First-principles data

When SrMgZn2 (R3m) is calculated with DFT (PBEsol) (remark: doubtful), the ħω_p,c is 3.730 eV.
We ran DFT (PBEsol) on SrAl2H2 (P-3m1) (keeping the SrGa2H2 lattice) (remark: doubtful) and found that its ħω_p,c is 2.180 eV and its ρ0λ along c is 67.75 10⁻¹⁶ Ω m².